breithauptite (NiSb) / PET-OMat-S (machine-learned potential) / unit cell volume (4 atoms): 69.91 Å³
Rb$_{15}$LiAg$_8$Tb$_8$Cl$_{48}$ (Fmm2, No. 42) / r2SCAN+rVV10 / unit cell volume: 9430 Å³ / number of formula units Z: 4
ZnNiFeO(PO4)2 (Pnma) / r2SCAN+U / unit cell volume: 624.4 Å³ / number of atoms in the cell: 56
K$_2$LiTbCl$_6$ (P2$_1$/c, No. 14) / r2SCAN+rVV10 / unit cell volume (20 atoms): 516.4 Å³
PdPtBe$_2$ (P4/mmm, No. 123) / DFT (r2SCAN) / unit cell volume: 44.96 Å³ / number of atoms in the cell: 4
Sn4Si2TeSe (P-6m2) / DFT (r2SCAN) / unit cell volume: 200.3 Å³ / number of atoms in the cell: 8
Rb$_2$MgZnF$_6$ (Fm$\bar{3}$m, No. 225) / DFT (r2SCAN) / unit cell volume: 544.4 Å³ / number of formula units Z: 4
ordered LaSe$_{0.75}$S$_{0.25}$ (Pm$\bar{3}$m, No. 221) / DFT (r2SCAN) / unit cell volume (8 atoms): 222.1 Å³
NaCaBiCl$_6$ (Imm2, No. 44) / r2SCAN+rVV10 / unit cell volume (Z = 2): 449.8 Å³ / volume per atom: 24.99 Å³
InB2N3 (P63/mmc) / rev-vdW-DF2 / unit cell volume (Z = 2): 147.2 Å³
RbAlAs$_2$ (Fmmm, No. 69) / r2SCAN+rVV10 / unit cell volume: 917.1 Å³ / number of atoms in the cell: 32
HfTaO$_3$N (P2$_1$, No. 4) / hybrid DFT (HSE06) / unit cell volume (Z = 2): 133.4 Å³ / volume per atom: 11.12 Å³